We ran r2SCAN on tetragonal La-Ag-Al compound La₂Ag₅Al₃ (P-4m2) and found that its ρλ product along the least favorable axis is 27.8 ×10⁻¹⁶ Ω m².
We ran HSE06+SOC on an InₓGa₁₋ₓAs (x = 0.875)/InAs₁₋ₓPₓ (x = 0.625) heterostructure on AlAs₀.₄₃₇₅Sb₀.₅₆₂₅(001) and found that its conduction band offset of the second layer with respect to the first layer is 0.288 eV, its valence band offset of the first layer with respect to the second layer is 0.296 eV, its computed band gap of the first layer is 0.359 eV and its computed band gap of the second layer is 0.943 eV.
We ran r2SCAN on trigonal BaBiAsO₆ (P312) (T/K = 600) and found that its median MFP of heat-carrying phonons is 11 nm, its thermal-conductivity-weighted median phonon group velocity is 2.4 km/s and its median phonon lifetime (heat-carrying modes) is 5.4 ps.
We ran r2SCAN+U on lambda-manganese dioxide (T/K = 600) and found that its frequency at which the normalised accumulated lattice thermal conductivity reaches 50% is 100 1/cm and its frequency at which the normalised accumulated lattice thermal conductivity reaches 90% is 274 1/cm.
We ran HSE06 on rhombohedral CsRb(BH₄)₂ (R-3m) and found that its computed direct band gap is 7.01 eV and its computed Eg^SOC is 6.87 eV.
We ran r2SCAN on orthorhombic GdIrGe (gadolinium iridium germanide) (Pnma) and found that its closest Ir–Ge contact distance is 2.54 Å and its closest Gd–Ge contact distance is 3.01 Å.
In the lab, AgCl (Fm-3m) shows a formation enthalpy of -127.07 kJ/mol (298.15 K). We ran BLYP on rock-salt AgCl (Fm-3m) and found that its E_f is -0.52 eV per atom.
When Ge(001) with a WC overlayer is calculated with r2SCAN with HSE06 band edges (remark: this method failed its lab check), the n-type Schottky barrier height is 0.43 eV and the p-type Schottky barrier height is 0.22 eV.
When tetragonal ZrNbGe (zirconium niobium germanide) (I4/mmm) is calculated with r2SCAN, the magnitude of the Nb quadrupole coupling constant is 12.9 MHz, the highest NQR transition frequency for Nb is 1.99 MHz, the EFG Vzz (Ge) is -1.75 ×10²¹ V/m², the electric field gradient asymmetry η at the germanium nucleus is 0.00, the magnitude of the Ge quadrupole coupling constant is 8.27 MHz and the highest NQR transition frequency for Ge is 1.38 MHz.
We ran r2SCAN shifted to the HSE06 gap on monoclinic RaSeO₃ (P2₁/m) and found that its direct absorption onset at α = 1 μm⁻¹ is 5.44 eV, its computed absorption onset relative to the band gap is 0.04 eV, its direct absorption onset at α = 10 μm⁻¹ is 5.89 eV, its α_dir(589 nm) is 0.00 per μm and its ideal solar cell efficiency η (thickness L = 0.5 μm, direct absorption) is 0.0 %.
When Cmcm V2B3(010) on 6H SiC(10-10) is calculated with r2SCAN+rVV10, the shortest nearest-neighbor distance across the interface is 2.10 Å and the interfacial dipole energy is -1.40 eV.
We ran r2SCAN on CsZr2(AsO4)3 (R-3c) and found that its E_f is -2.29 eV per atom.
When interstitial Al in SrAl4O7 (C2/c) is calculated with r2SCAN with HSE06 band edges (remark: further charges may be stable), the ZPL energy for hole capture by the +1 charge state is 3.22 eV, the structural relaxation energy after a defect of charge +1 captures a hole is 1.72 eV, the mean phonon energy of the q → q + 1 hole-capture transition with q = +1 is 55 meV, the classical hole capture barrier (q = +1) is 0.33 eV, the peak photon energy emitted if hole capture by the +1 charge state is radiative is 1.50 eV and the photoluminescence linewidth at 300 K for recombination of a valence-band hole with the defect in charge state +1 is 0.82 eV.
We ran r2SCAN on monoclinic rubidium tungstate (C2/m) and found that its Fröhlich α (electrons) is 4.29, its polaron binding energy for electrons is 116 meV, its e⁻ polaron eff. mass is 1.6 m_e, its Fröhlich polaron coupling constant for holes is 11.9 and its mean longitudinal optical phonon energy is 25 meV.
When rhombohedral CaBi₂MnO₆ (calcium bismuth manganese oxide) (R3) is calculated with r2SCAN+U, the maximum phonon wavenumber is 666 1/cm, the highest LO phonon frequency at Γ is 664 1/cm, the arithmetic mean of the phonon frequencies is 306 1/cm, the Debye temp. (from avg. phonon frequency) is 587 K, the widest phononic band gap is 33 1/cm and the zero-point vibrational energy is 56.9 meV atom⁻¹.
When a random alloy of (VₓCr₁₋ₓ)₂O₃ (x = 0.75) (C2/c) is calculated with r2SCAN+U, the average sphere-integrated spin moment magnitude per V atom is 1.45 Bohr magnetons and the average sphere-integrated spin moment magnitude per Cr atom is 2.39 Bohr magnetons.
We ran r2SCAN on hexagonal ScRh₆P₄ (scandium rhodium phosphide) (P-6) and found that its real dielectric function ε1(633 nm) is 9.6 and its ε″(633 nm) is 20.
When orthorhombic Fr₂VSe₃ (francium vanadium selenide) (Cmcm) is calculated with r2SCAN+rVV10, the EFG Vzz (Fr) is -14.0 ×10²¹ V/m², the electric field gradient asymmetry η at the francium nucleus is 0.76, the EFG Vzz (V) is 8.22 ×10²¹ V/m², the electric field gradient asymmetry η at the vanadium nucleus is 0.01, the magnitude of the V quadrupole coupling constant is 10.3 MHz and the highest NQR transition frequency for V is 2.22 MHz.
When TiNbSn (I4/mmm) is calculated with r2SCAN, the E_f is -0.29 eV per atom.
We ran r2SCAN+rVV10 on rhombohedral Sr₄Se₃S (R-3m) and found that its n(Se 4p) per atom summed over filled states is 5.5, its mean energy of the filled selenium 4p states measured from the valence band edge is -1.14 eV, its n(S 3p) per atom summed over filled states is 5.5 and its mean energy of the filled sulfur 3p states measured from the valence band edge is -1.44 eV.
When monoclinic K₃TlBi₂Se₆ (potassium thallium bismuth selenide) (C2/m) is calculated with r2SCAN+rVV10, the E_above_hull is 35 meV atom⁻¹, the cohesive energy is 3.06 eV per atom, the theoretical density is 5.69 g cm⁻³ and the ΔEf with SOC is -0.797 eV per atom.
We ran r2SCAN+U shifted to the HSE06 gap on orthorhombic MgMnGeO₄ (Imma) and found that its long-wavelength limit of the optical refractive index n∞ is 1.85, its electronic dielectric constant is 3.43, its refractive index at a wavelength of 589 nm is 1.89, its static electronic birefringence is 0.022, its refractive-index anisotropy at 589 nm is 0.026 and its direct absorption onset at α = 1 μm⁻¹ is 3.62 eV.
When orthorhombic CsFePO₄·6H₂O (Imm2) is calculated with r2SCAN+U, the E_above_hull is 0.0 meV atom⁻¹ and the theoretical density is 2.56 g cm⁻³.
When monoclinic Cs₂Mo₃O₁₀ (cesium molybdenum oxide) (C2/c) is calculated with r2SCAN, the first-order pressure coefficient of the electronic gap is -17.0 meV/GPa, the computed slope of Eg versus the natural logarithm of volume is 0.35 eV, the computed direct band gap deformation potential ∂Eg,dir/∂ln V is 0.30 eV and the modulus of hydrostatic compression is 20.6 GPa.
We ran r2SCAN and r2SCAN+rVV10 on WO2F2 (Pmc21) and found that its index of refraction for a-polarized light is 1.383, its refractive index nb (E ∥ b) is 1.719 and its refractive index for light polarized along the c axis is 1.744.
When monoclinic sodium plumbate (C2/m) is calculated with r2SCAN shifted to the HSE06 gap, the long-wavelength limit of the optical refractive index n∞ is 1.99, the electronic dielectric constant is 3.95, the refractive index at a wavelength of 589 nm is 2.09, the static electronic birefringence is 0.065, the refractive-index anisotropy at 589 nm is 0.073 and the direct absorption onset at α = 1 μm⁻¹ is 2.87 eV.
When trigonal Cs₃Tl₂NpF₉ (cesium thallium neptunium fluoride) (P-3m1) is calculated with r2SCAN+U, the n(Np 6d) per atom summed over filled states is 1.2, the mean energy of the filled neptunium 6d states measured from the valence band edge is -5.02 eV, the n(Np 5f) per atom summed over filled states is 3.7, the mean energy of the filled neptunium 5f states measured from the valence band edge is -1.35 eV, the n(F 2p) per atom summed over filled states is 5.6 and the mean energy of the filled fluorine 2p states measured from the valence band edge is -3.82 eV.
We ran r2SCAN on tetragonal Zr-Pd compound ZrPd₂ (I4/mmm) and found that its theoretical density is 9.80 g cm⁻³, its cohesive energy is 5.42 eV per atom and its electronic DOS g(EF) is 0.575 per eV per atom.
We ran r2SCAN+SOC on monoclinic RbHg₃Br₇ (rubidium mercury bromide) (C2/m) and found that its spin splitting of the valence band is 0.00 meV, its valence-band spin-splitting constant is 0.00 eV Å, its conduction-band spin splitting is 0.00 meV and its CB spin-splitting coefficient α is 0.00 eV Å.
When monoclinic In₂Ga₂SSe₃ (Pm) is calculated with r2SCAN+D3(BJ), the lowest q = 0 optical phonon frequency ν_opt (minus sign if imaginary) is 48.92 1/cm.
When CuSO4 (Pnma) is measured, the formation enthalpy is -769.9 kJ/mol (orthorhombic, 298 K). We ran r2SCAN on chalcocyanite (copper(II) sulfate) and found that its E_f is -1.22 eV per atom.
We ran r2SCAN on orthorhombic Ti-V-Ga compound TiV₂Ga₃ (Cmmm) and found that its N(EF) is 0.41 per eV per atom.